First-principles data

* ZrAuZn2 [Cmcm, orthorhombic]: r²SCAN perceptual lightness L* 79, a* value 0.00, b* (CIELAB color) 2, chroma in the CIE L*a*b* colour space 2
* Sr3GdRhO6 [R-3c, rhombohedral]: r²SCAN bulk modulus B_0 117 GPa
* Cs3Ta2BiO9 [P-3m1]: GGA-PBEsol (remark: doubtful) hole conductivity effective mass (directional harmonic mean) 1.364 m_e
* stannite-type AZTS, +1% biaxial strain in (110), no Poisson relaxation: r²SCAN calculated electronic band gap 0.64 eV
* Sr2Pd12P7 [P-3], Sr 3d core level, reference: strontium, in space group 225: r²SCAN binding energy below the Fermi energy 132.54 eV, XPS chemical shift -1.66 eV, initial-state term of the binding energy shift ΔE_B -1.98 eV, final-state relaxation component of ΔBE 0.31 eV
* P3121 GeO2(10-10) on Fm-3m Pd(111): r2SCAN+rVV10 (remark: an idealized interface; this method failed its lab check) inverse interface capacitance (electronic response only) -3.1 m²/F, excess equivalent oxide thickness Δt_eq at fixed ionic positions -1.1 Å
* β-gallium monoselenide, n-type carriers: r2SCAN + SOC S (900 K, doping 1e+18 cm⁻³) -688 uV/K, S (900 K, doping 1e+19 cm⁻³) -490 uV/K, S (900 K, doping 1e+20 cm⁻³) -298 uV/K, S (900 K, doping 1e+21 cm⁻³) -128 uV/K
* YMg14Hf [Amm2, orthorhombic]: r²SCAN N(E_F) including spin-orbit coupling 0.53 per eV per atom, binding energy per atom relative to free atoms (SOC included) 2.08 eV/atom
* ScRu2Al10 [Cmcm, orthorhombic]: r²SCAN mean Bader effective charge Q_B of Sc 1.53 e, mean Bader effective charge Q_B of Ru -5.74 e, mean Bader effective charge Q_B of Al 1.00 e
* Ca2NbIr3 [P63/mmc, hexagonal]: r²SCAN N(E_F) including spin-orbit coupling 0.55 per eV per atom, binding energy per atom relative to free atoms (SOC included) 5.52 eV/atom
* C6H9N7O3 [P-1, triclinic]: r2SCAN+rVV10 CB effective mass m_e* at 30° from the a* direction 5.9 m_e, conduction-band effective mass at 17° from the c axis 16 m_e, electron effective mass m_e* at 16° to [1−10] 21 m_e
* beta-GeSe2 [P21/c], Se vacancy, site 4e at 0.17 0.02 0.19: r2SCAN+rVV10 with HSE06 band edges (remark: further charges may be stable) transition level ε(+2/0) measured from the VBM 0.30 eV, transition level ε(+2/0) measured down from the CBM 2.14 eV, transition level ε(0/-1) measured from the VBM 1.82 eV, transition level ε(0/-1) measured down from the CBM 0.62 eV, transition level ε(-1/-2) measured from the VBM 1.98 eV, transition level ε(-1/-2) measured down from the CBM 0.46 eV